First-principles data

At the DD-RSH-CAM level, a nitrogen interstitial in diamond (carbon) shows a (+/0) thermodynamic transition level above the valence band edge of 0.88 eV, a donor ionization energy (+/0) of 4.69 eV, an acceptor ionization energy (0/−) of 4.22 eV and a (0/−) thermodynamic transition level below the conduction band edge of 1.35 eV. At the LDA level, SnSi2Ge2 (space group Cm, monoclinic) (at p = 1 GPa) (remark: doubtful: the k-points may have missed a band edge, or a crossing of bands) shows a computed lowest direct band-gap energy E_dir of 0.442 eV. According to r²SCAN, AgPd10Mg6 (space group P-31m, trigonal) has a reflectance at a wavelength of 450 nm of 53 %, a reflectance at a wavelength of 550 nm of 58 %, a reflectance at a wavelength of 633 nm of 61 % and a reflectance at a wavelength of 650 nm of 62 %. According to r2SCAN+U, CaMnSe2O8 (space group R-3, rhombohedral) has an electric field gradient V_zz at Ca of -0.79 ×10²¹ V/m², a calcium electric field gradient (EFG) asymmetry parameter of 0.00, a magnitude of the Ca quadrupole coupling constant of 0.784 MHz, a highest nuclear quadrupole resonance frequency of calcium of 0.168 MHz, an electric field gradient V_zz at Mn of -1.16 ×10²¹ V/m² and a manganese electric field gradient (EFG) asymmetry parameter of 0.00. At the r2SCAN+rVV10 level, SbOSe (space group C2, monoclinic) shows an elastic constant C11 of 90.6 GPa, an elastic constant C12 of 10.7 GPa, an elastic constant C13 of 13.8 GPa, an elastic constant C22 of 31.8 GPa, an elastic constant C23 of 13.4 GPa and an elastic constant C33 of 28.6 GPa. According to r²SCAN, V2MgS4 (space group Imm2, orthorhombic) (at p = 4 GPa) has a θ_D from the mean sound velocity of 424.0 K. At the HSE06+SOC level, electrons as charge carriers in Sn2TiO6 (space group P42/mnm, tetragonal) shows a S (300 K, doping 1e+18 cm⁻³) of -499 μV/K, a S (300 K, doping 1e+19 cm⁻³) of -303 μV/K, a S (300 K, doping 1e+20 cm⁻³) of -130 μV/K and a S (300 K, doping 1e+21 cm⁻³) of -43 μV/K. According to r²SCAN, non-crystalline hafnium lanthanum aluminum oxide (La/(Hf+La+Al) = 0.38, Al/(Hf+La+Al) = 0.14) (remark: a learned potential made the glass) has an ε(0) of 20.503. According to r²SCAN, PdGeAs4 (space group P21/c, monoclinic) has a reflectance at a wavelength of 450 nm of 58 %, a reflectance at a wavelength of 550 nm of 57 %, a reflectance at a wavelength of 633 nm of 58 % and a reflectance at a wavelength of 650 nm of 59 %. According to r²SCAN, SnZnAg3 (space group P21/m, monoclinic) has an Ag-4d N(E_F) per eV per Ag atom of 0.051, a Zn-3d N(E_F) per eV per Zn atom of 0.006, a Sn-5s N(E_F) per eV per Sn atom of 0.071 and a Sn-5p N(E_F) per eV per Sn atom of 0.64. At the HSE06+SOC level, electrons as charge carriers in Sb4SiTe7 (space group P-3m1, trigonal) shows a S (600 K, doping 1e+19 cm⁻³) of -163 μV/K and a S (600 K, doping 1e+21 cm⁻³) of -77 μV/K. At the HSE06 level, Ca7Ge4Cl28 (space group P-1, triclinic) shows a computed minimum direct band gap of 5.00 eV.